Computed values

In$_5$AuBa [#123] by MACE-MPA-0 (machine-learned potential) → shear modulus (VRH average) 19.20 GPa, Young's modulus (Voigt–Reuss–Hill average) 49.36 GPa, c$_{11}$ 66.06 GPa, c$_{12}$ 23.10 GPa, c$_{13}$ 26.56 GPa, c$_{33}$ 60.91 GPa
Sc$_5$GeS$_4$ [#87] by r²SCAN (remark: 100% if the elements aren't told apart) → fraction of the Wulff shape covered by the predominant {hkl} family 66 %
Ga$_2$CoSc [#63] by r²SCAN → electron occupation of the 3d subshell per scandium atom 1.8, DOS-weighted average of E − E$_F$ over occupied Sc 3d states -1.98 eV, electron occupation of the 3d subshell per cobalt atom 8.0, DOS-weighted average of E − E$_F$ over occupied Co 3d states -1.39 eV, electron occupation of the 4s subshell per gallium atom 1.1, DOS-weighted average of E − E$_F$ over occupied Ga 4s states -6.76 eV
RhAg$_3$F$_6$ [#14] by r2SCAN shifted to the HSE06 gap → principal index of refraction at λ = 589 nm with vibration direction 21° from c 1.85, index of refraction at 11° to the a-axis for a wavelength of 589 nm 1.86, refractive index n$_b$ at 589 nm 1.89
eta-MgZn2 [P63/mmc] by r²SCAN → superconducting transition temperature for μ* = 0.10 0.11 K, superconducting transition temperature for μ* = 0.16 0.00 K
GaAs(110) (F$\bar{4}$3m) with a CsPbCl$_3$(110) (Pm$\bar{3}$m) overlayer by r2SCAN+rVV10 → ideal work of separation 0.432 J/m^2, closest atomic contact across the interface 2.35 Å, interface dipole potential -0.622 eV
AuMg$_3$Sr [#11] by r²SCAN → EFG V$_{zz}$ (Sr) -3.46 ×10²¹ V/m², electric field gradient asymmetry η at the strontium nucleus 0.47, absolute value of the nuclear quadrupole coupling constant of strontium 25.5 MHz, highest pure quadrupole resonance frequency of strontium 4.17 MHz
Fe$_4$Hf$_3$As$_4$ [#6] by HSE → calculated bandgap energy 0.00 eV
GaAg$_3$ [#187] by r²SCAN → intraband plasma energy at the r2SCAN level 7.42 eV, r2SCAN square-wire resistivity ρ (w = 8 nm, T = 300 K) 17.7 μΩ-cm, r2SCAN electron-phonon resistivity at 77 K in the Ziman approximation 1.32 μΩ-cm, Drude relaxation time at 300 K (r2SCAN) 13.6 fs, temperature coefficient of resistivity (TCR) due to electron-phonon scattering at 300 K, calculated with r2SCAN 0.346 % per K, ratio of the largest to the smallest principal resistivity calculated with r2SCAN 1.32
YMnIr [Imma] by r²SCAN → cell volume per atom 17.9 A^3/atom
RbK2Bi [P-6m2] by HSE → calculated minimum direct band gap 0.49 eV, calculated band gap with SOC 0.00 eV
α-SrSiO3 [C2/c], interstitial Si, in the growth that favours it most by r2SCAN with HSE06 band edges (remark: further charges may be stable) → defect formation energy with E$_F$ halfway between the VBM and CBM 2.31 eV